First-principles data

tetragonal Cu4Si5S8 (space group I-4m2), element: Si / an NMR calculation (GIPAW in r2SCAN-L) / largest ²⁹Si shielding span 107 ppm